{"compound": "rhombohedral Fr₂KAl₃F₁₂", "space_group": "R3̄m", "method": "r2SCAN", "calculated smallest direct gap [eV]": 7.73, "calculated band gap including spin-orbit coupling [eV]": 7.68, "calculated smallest direct gap including spin–orbit coupling (SOC) [eV]": 7.68}
{"compound": "orthorhombic HfVMo", "space_group": "Imma", "method": "r2SCAN", "smallest molybdenum–molybdenum separation d_min [Å]": 2.60, "V–Mo nearest-neighbor distance [Å]": 2.62, "Hf–Mo nearest-neighbor distance [Å]": 3.06}
{"compound": "orthorhombic Nd₃GaO₆", "space_group": "Cmc2₁", "method": "r2SCAN", "elastic shear modulus [GPa]": 56.2, "E [GPa]": 148, "Poisson ratio": 0.32, "mass density [g/cm3]": 6.65, "bulk modulus of elasticity [GPa]": 136, "universal elastic anisotropy index": 0.26}
{"compound": "tetragonal Sr₂FeAsO₆", "space_group": "I4/m", "system": "Co_Fe, substitution level 1/4", "method": "PBEsol", "remark": "not the ground state", "cell length a [Å]": 5.409, "unit cell dimension c [Å]": 7.722, "mean dopant–neighbour distance over the 6 closest atoms [Å]": 2.003, "relative change in volume per atom [%]": -0.416}